Calculated properties

DFT-HSE06 gives interstitial Mg in amorphous Y2O3 (remark: this method missed its lab check; a learned potential made the glass; only 2 of 6 sites gave a value) a standard deviation over sites of the vertical level above valence band (charge +1 to +2) of 0.45 eV. DFT-HSE06 gives Cuᵢ in non-crystalline Zn₀.₂Sn₀.₂O₀.₆ (remark: this method missed its lab check; a learned potential made the glass) a standard deviation over sites of the vertical level above valence band (charge +3 to +2) of 0.32 eV and a standard deviation over sites of the vertical level above valence band (charge +1 to +2) of 0.11 eV. DFT-HSE06 predicts that C_Al in non-crystalline Al₀.₂₅Hf₀.₁₂₅O₀.₆₂₅ (remark: this method missed its lab check; a learned potential made the glass) has a standard deviation over sites of the vertical level above valence band (charge 0 to +1) of 0.29 eV and a standard deviation over sites of the vertical level above valence band (charge -1 to 0) of 0.28 eV. DFT-HSE06 gives S_Ti in non-crystalline Ti₀.₃₃₃₃O₀.₆₆₆₇ (remark: this method missed its lab check; a learned potential made the glass; only 2 of 6 sites gave a value) a standard deviation over sites of the vertical level above valence band (charge -1 to 0) of 0.00 eV.